First-principles data

We ran PBEsol, at the ground state's structure on SrCaSiO4 (P21/c) and found that its estimated depth of Ce³⁺'s 5d level below the conduction band is 0.71 eV.
We ran GAM on TiCoCuZn intermetallic (No. 216) and found that its magnetic moment is 0.23 μB/atom.
When Zr5GeBi3 (No. 193) is calculated with r2SCAN, the reflectance (450 nm) is 45 %, the reflectance (550 nm) is 48 %, the reflectance (633 nm) is 52 % and the reflectance (650 nm) is 53 %.
When Ba6GaBr5 (C2/m) is calculated with r2SCAN+rVV10, the width of hyperbolic range is 0.00 eV and the mean interband ε2 from 800 to 2500 nm is 9.7.
When kesterite-type Cu2MgSnSe4 is calculated with HSE06 with spin–orbit coupling, the undoped conductivity over relaxation time (a, 600 K) is 0.00054 ×10¹⁸ per Ω m s, the undoped conductivity over relaxation time (c, 600 K) is 0.00048 ×10¹⁸ per Ω m s and the undoped conductivity over relaxation time (c, 900 K) is 0.018 ×10¹⁸ per Ω m s.
We ran r2SCAN+rVV10 on C18H14BrNO2S (P-1) and found that its volume is 10.3 Å³/atom.
When CrIBr2 (C2) (spins alternating (100) planes) is calculated with r2SCAN (remark: doubtful: it includes the strain energy of another functional's geometry), the energy relative to the ferromagnetic start is 15.28 meV per Cr atom.
When a Tb-for-Pr substitution (Tb(Pr)) in Cs3Pr2PmS6 (cesium praseodymium promethium sulfide) (No. 12) is calculated with r2SCAN+rVV10 with HSE06 band edges, the emission width at 300 K (electron capture at charge +1) is 0.46 eV.
We ran r2SCAN on CaMg2TeO6 (No. 146) (temperature: 600 K) and found that its lattice thermal conductivity is 3.5 W/(m K), its isotopically pure lattice thermal conductivity is 3.5 W/(m K), its lattice thermal conductivity in 100 nm grains is 2.8 W/(m K), its lattice thermal diffusivity is 1.1 mm²/s, its isochoric heat capacity is 3.27 MJ/(m³ K) and its heat capacity weighted anharmonic linewidth percent of frequency is 3.9.
We ran r2SCAN+U shifted to the HSE06 gap on KCe(CO3)2 (No. 15) and found that its onset of direct absorption at 1 per μm is 5.54 eV, its computed onset above band gap is 1.12 eV, its onset of direct absorption at 10 per μm is 7.66 eV, its direct absorption at 589 nm is 0.00 per μm and its efficiency of an ideal solar cell 0.5 μm thick by direct absorption is 0.0 %.
We ran r2SCAN on Y4Fe7Ge6 (Im-3m) and found that its electrons per atom (filled shells, Y 4d) is 2.3, its band centre from the Fermi level (filled shells, Y 4d) is -2.38 eV, its electrons per atom (filled shells, Fe 3d) is 6.7, its band centre from the Fermi level (filled shells, Fe 3d) is -2.20 eV, its electrons per atom (filled shells, Ge 4s) is 1.4 and its band centre from the Fermi level (filled shells, Ge 4s) is -8.84 eV.
We ran r2SCAN+rVV10 on AuSn2Te (gold tin telluride) (No. 166) and found that its mean Bader basin volume (Au) is 26.2 Å³, its mean Bader basin volume (Sn) is 22.3 Å³ and its mean Bader basin volume (Te) is 33.8 Å³.
When ErSi (erbium silicide) (No. 63) is calculated with HSE06+D3, the formation energy is -1.00 eV/atom.
When SrZrSb2 (strontium zirconium antimonide) (No. 166) is calculated with PET-OMAD-S (machine-learned potential), the formation energy is -0.84 eV/atom.
When Pb2FeO2F2 (No. 139) is calculated with r2SCAN-L, the density of states within about 0.2 eV of the Fermi level is 0.241 states/eV per atom, the spin polarisation near the Fermi level is -73.28 % and the largest spin moment on one atom is 3.283 μB.
We ran r2SCAN on the (010) surface of Ho2FeC4 (Ibam) (ending in Ho over C) and found that its surface energy is 1.01 J/m2.